DFT results

Zr$_{6}$O$_{11}$ (space group Pmm2) by r2SCAN + SOC (remark: The undoped crystal's own electrons and holes change the coefficient by 10 μV/K or more up to 10¹⁸ per cm³ at 600 K and up to 10¹⁹ at 900 K, and the second set's often at heavier doping and lower temperature too. Those values hang on the gap, and on giving electrons and holes the same relaxation time. r2SCAN usually makes a gap too narrow. HSE06 gives these bands a gap of 1.15 eV) => undoped Seebeck coefficient (600 K) 4 μV/K
La$_{2}$O$_{2}$Se (space group P$\bar{3}$m1), Se self-interstitial (Se$_{\mathrm{i}}$), defect formation energy minimized over growth conditions by r2SCAN with HSE06 band edges => formation energy with Fermi level in mid gap 3.10 eV
marcasite FeTe$_{2}$ by r2SCAN + SOC (remark: The undoped crystal's own electrons and holes change the coefficient by 10 μV/K or more up to 10¹⁹ per cm³ at 600 K and up to 10²⁰ at 900 K, and the second set's often at heavier doping and lower temperature too. Those values hang on the gap, and on giving electrons and holes the same relaxation time. r2SCAN usually makes a gap too narrow) => undoped conductivity over relaxation time (300 K) 0.00099 ×10¹⁸ per Ω m s, undoped conductivity over relaxation time (600 K) 0.15 ×10¹⁸ per Ω m s, undoped conductivity over relaxation time (900 K) 1.1 ×10¹⁸ per Ω m s
Bi2SeS2 (space group Pnma) by r2SCAN => shear modulus 11 GPa, Young's modulus 28 GPa
CdZnSSe (space group P3m1), under biaxial strain of -1.6% in the (0001) plane by Stillinger-Weber (force field) (remark: without LO-TO splitting) => highest zone-center phonon 432 cm-1
Sr$_{2}$MgH$_{6}$ (space group P$\bar{3}$m1), H self-interstitial (H$_{\mathrm{i}}$), atomic chemical potentials pinned by the products of host decomposition by r2SCAN with HSE06 band edges => formation energy with Fermi level at valence band top (charge +1) -0.52 eV, formation energy with Fermi level at valence band top (charge -1) 4.40 eV
VRuAs (space group F$\bar{4}$3m) by r2SCAN (remark: without LO-TO splitting) => highest zone-center phonon 259 cm-1
AgBiMnCl$_{6}$ (space group P$\bar{3}$1c) by r2SCAN+U+rVV10 => electron effective mass 1.10 m_e
Ho$_{3}$Co$_{2}$Ge$_{4}$ (space group C2/m) by r2SCAN => electrons per atom (filled shells, Ge 4p) 3.0, band centre from the Fermi level (filled shells, Ge 4p) -3.12 eV
ZrTi$_{2}$B$_{6}$ (space group P6/mmm) by r2SCAN => states at the Fermi level per eV per atom of its element (Zr 4d) 0.17, states at the Fermi level per eV per atom of its element (Ti 3d) 0.32, states at the Fermi level per eV per atom of its element (B 2p) 0.030
LaGeBi$_{2}$ (space group P4/mmm) by MS-PBEl => formation energy -0.51 eV/atom
Sr$_{2}$CuSi$_{3}$ (space group Fmmm) by r2SCAN => formation energy -0.55 eV/atom